* Sr2Cu2SnGe3 (Amm2): DFT-PBEsol unit cell volume 341.0 Å³, number of formula units Z 2
* Si3Ge13 (No. 156): GFN1-xTB (tight binding) unit cell volume 382.0 Å³, number of formula units Z 1
* RuNi3CuAl5 (P4mm): rev-vdW-DF2 unit cell volume 125.9 Å³, number of atoms in the cell 10
* LaSc2Se4 (No. 63): DFT-r2SCAN unit cell volume (28 atoms) 680.7 Å³